{"formula": "Er1 Na3 O8 V2", "sg": "#14", "xc": "DFT (r2SCAN)", "valence-band separation Ev1 − Ev2 [eV]": 0.00}
{"formula": "Al4 Pd3 Pt1 Y2", "sg": "#115", "xc": "DFT (r2SCAN)", "L* value": 82, "a*": 4, "yellowness (b*)": 16, "CIELAB chroma": 17}
{"formula": "Al1 La3 Mg1 S7", "sg": "#173", "xc": "r2SCAN shifted to the HSE06 gap", "direct absorption edge (α = 1 μm⁻¹) [eV]": 3.71, "calculated absorption onset energy minus bandgap [eV]": 0.35, "direct absorption edge (α = 10 μm⁻¹) [eV]": 4.07, "α_dir(589 nm) [per μm]": 0.00, "η_max of an ideal 0.5 μm thick solar cell (direct transitions only) [%]": 0.4}
{"formula": "Ta2NbB6", "sg": "P-31m", "case": "neutral Ta vacancy, 27-atom cell", "xc": "DFT (PBEsol)", "density of states within about 0.4 eV of the Fermi energy [states/eV per atom]": 0.230}